With HSE, we obtain for the (11-2) surface plane of monoclinic RbCrV2O7 (P2/c) (terminated by half a plane of O over half a plane of O and O, from the bulk band edges) a conduction band minimum below the vacuum level of 4.4 eV.

Calculations on orthorhombic Sr2ZnRuO5 (Cmc2_1) with r²SCAN yield an effective mass of electrons of 17.00 m_e.

With r2SCAN+rVV10 with HSE06 band edges, we obtain for Fm-3m KCl(100) on Pnna GeAsSe(001) a valence-band offset (KCl minus GeAsSe) of -1.44 eV and a conduction-band offset (KCl minus GeAsSe) of 2.88 eV.

With r2SCAN+rVV10, we obtain for cubic perovskite calcium hafnate an atomic volume of 14 Å3/atom.